Simulation summary

Task: estimate the CHGNet 0.3.0 (machine-learned potential) result for TaSb2VO10 (Amm2, orthorhombic).
Answer: unit cell volume 465.3 Å³ and number of atoms in the cell 28